* monoclinic RbTl2Cr3O12 (C2/m): r2SCAN+rVV10 mass density 4.79 g/cc
* monoclinic BaTi3O6 (C2/m): r2SCAN+rVV10 ΔEf -3.3 eV/atom
* monoclinic NiMnIn2O6 (P2_1/c): r2SCAN+U electron DOS mass 1.55 mₑ, minimum energy separation to the next conduction band for states near the CBM 0.18 eV, m*e along the lightest axis 1.04 mₑ, m*e along the heaviest axis 3.14 mₑ, energy separation to the next conduction band at the CBM 0.51 eV, density of states effective mass of holes mdh 1.46 mₑ
* monoclinic Ba2AuO3 (C2/m): r2SCAN with independent particles and r2SCAN's gap ε∞ (IPA) 5.66, variation of the optical absorption onset with polarisation 0.49 eV